According to r2SCAN shifted to the HSE06 gap, CsF6RbRh in #156 has a refractive index n (λ → ∞) of 1.62, an ε_inf of 2.62, a refractive index at 589 nm of 1.66, a birefringence in the long-wavelength limit of 0.028, a refractive-index anisotropy at 589 nm of 0.049 and an absorption threshold for vertical transitions at α = 1 μm⁻¹ of 2.40 eV.
At the r2SCAN shifted to the HSE06 gap level, pyrochlore In2O7Ru2 shows a refractive index n (λ → ∞) of 2.74, an ε_inf of 7.48, a refractive index at 589 nm of 3.61, an absorption threshold for vertical transitions at α = 1 μm⁻¹ of 1.91 eV, a computed optical absorption onset relative to E_g of 0.32 eV and an absorption threshold for vertical transitions at α = 10 μm⁻¹ of 2.11 eV.
At the r2SCAN shifted to the HSE06 gap level, CsPtCuH6 in P312 shows a refractive index n (λ → ∞) of 2.12, an ε_inf of 4.48, a refractive index at 589 nm of 2.30, a birefringence in the long-wavelength limit of 0.337, a refractive-index anisotropy at 589 nm of 0.517 and an absorption threshold for vertical transitions at α = 1 μm⁻¹ of 2.81 eV.
According to r2SCAN+U shifted to the HSE06 gap, Fe2MgNbO6 in #1 has a refractive index n (λ → ∞) of 2.22, an ε_inf of 4.91, a refractive index at 589 nm of 2.34, a birefringence in the long-wavelength limit of 0.123, a refractive-index anisotropy at 589 nm of 0.150 and an absorption threshold for vertical transitions at α = 1 μm⁻¹ of 2.89 eV.
According to r2SCAN shifted to the HSE06 gap, Pb2(CO3)F2 in Pbcn has a refractive index n (λ → ∞) of 1.92, an ε_inf of 3.67, a refractive index at 589 nm of 1.96, a birefringence in the long-wavelength limit of 0.106, a refractive-index anisotropy at 589 nm of 0.114 and a reciprocal dispersive power of 33.
According to r2SCAN shifted to the HSE06 gap, CuLaO3 in #221 has a refractive index n (λ → ∞) of 3.44, an ε_inf of 11.9, a refractive index at 589 nm of 5.82, an absorption threshold for vertical transitions at α = 1 μm⁻¹ of 2.27 eV, a computed optical absorption onset relative to E_g of 0.72 eV and an absorption threshold for vertical transitions at α = 10 μm⁻¹ of 2.27 eV.
According to r2SCAN+U shifted to the HSE06 gap, GaNiO4Sc in #74 has a refractive index n (λ → ∞) of 1.97, an ε_inf of 3.88, a refractive index at 589 nm of 2.01, a birefringence in the long-wavelength limit of 0.033, a refractive-index anisotropy at 589 nm of 0.035 and a reciprocal dispersive power of 36.
According to r2SCAN+rVV10 shifted to the HSE06 gap, As2CsCu2K3 in #6 has a refractive index n (λ → ∞) of 2.50, an ε_inf of 6.27, a refractive index at 589 nm of 3.05, a birefringence in the long-wavelength limit of 0.367, a refractive-index anisotropy at 589 nm of 1.001 and an absorption threshold for vertical transitions at α = 1 μm⁻¹ of 1.93 eV.
According to r2SCAN shifted to the HSE06 gap, BaP3Pt2 in #14 has a refractive index n (λ → ∞) of 3.91, an ε_inf of 15.3, a refractive index at 589 nm of 3.50, a birefringence in the long-wavelength limit of 0.644, a refractive-index anisotropy at 589 nm of 0.236 and an absorption threshold for vertical transitions at α = 1 μm⁻¹ of 0.88 eV.
At the r2SCAN shifted to the HSE06 gap level, H2NpO6Sc in #2 shows a refractive index n (λ → ∞) of 2.04, an ε_inf of 4.16, a refractive index at 589 nm of 2.11, a birefringence in the long-wavelength limit of 0.315, a refractive-index anisotropy at 589 nm of 0.345 and a reciprocal dispersive power of 20.
According to r2SCAN shifted to the HSE06 gap, LaP5 in #11 has a refractive index n (λ → ∞) of 3.37, an ε_inf of 11.3, a refractive index at 589 nm of 3.85, a birefringence in the long-wavelength limit of 0.155, a refractive-index anisotropy at 589 nm of 0.120 and an absorption threshold for vertical transitions at α = 1 μm⁻¹ of 0.91 eV.
At the r2SCAN shifted to the HSE06 gap level, Mg2O6SnTi in #146 shows a refractive index n (λ → ∞) of 1.99, an ε_inf of 3.94, a refractive index at 589 nm of 2.03, a birefringence in the long-wavelength limit of 0.042, a refractive-index anisotropy at 589 nm of 0.045 and a reciprocal dispersive power of 30.
At the r2SCAN+rVV10 shifted to the HSE06 gap level, Br6MgRbSc in #163 shows a refractive index n (λ → ∞) of 1.76, an ε_inf of 3.10, a refractive index at 589 nm of 1.80, a birefringence in the long-wavelength limit of 0.017, a refractive-index anisotropy at 589 nm of 0.021 and a reciprocal dispersive power of 27.
According to r2SCAN+rVV10 shifted to the HSE06 gap, MnSe4SiTl2 in #121 has a refractive index n (λ → ∞) of 2.89, an ε_inf of 8.34, a refractive index at 589 nm of 3.27, a birefringence in the long-wavelength limit of 0.150, a refractive-index anisotropy at 589 nm of 0.020 and an absorption threshold for vertical transitions at α = 1 μm⁻¹ of 1.61 eV.